monoclinic LiSbO$_2$ in P2$_1$/c, no. 14 by r2SCAN+rVV10 → conventional cell volume (32 atoms) 476.5 Å³
hexagonal Mg$_3$Rh$_3$Zn$_2$B in P-62m, no. 189 by r²SCAN → unit cell volume 123.0 Å³, number of atoms in the cell 9, volume per atom 13.67 Å³
tetragonal DyErCu$_2$O$_2$Se$_2$ in P4mm, no. 99 by r²SCAN → volume of the unit cell 128.9 Å³, number of atoms in the cell 8
cubic LaB$_6$ in Pm-3m, no. 221 by PBEsol → unit cell volume 70.49 Å³, number of atoms in the cell 7
hexagonal Ti$_3$Pd$_3$Ge$_2$Si in P-62m, no. 189 by PET-OMat-S (machine-learned potential) → volume of the conventional unit cell 139.6 Å³, number of atoms in the cell 9
V12Al3Sn in Fm-3 by SevenNet-l3i5 (machine-learned potential) → volume of the unit cell 920.3 Å³, number of formula units Z 4, volume per atom 14.38 Å³
L12 Ni$_3$Pt by rSCAN → volume of the conventional unit cell 47.46 Å³, number of atoms in the cell 4, volume per atom 11.87 Å³
Fe4IrRhSi2 in P-4m2 by PBEsol → unit-cell volume (8 atoms) 94.50 Å³